First-principles data

When Cu2CoCrO4 (C2/m, No. 12) (ε_biax = -2.4% in the (001) plane) is calculated with PBEsol, the longest distance from O to its first shell of neighbours is 1.955 Å and the strain normal to the (001) plane is 1.436 %.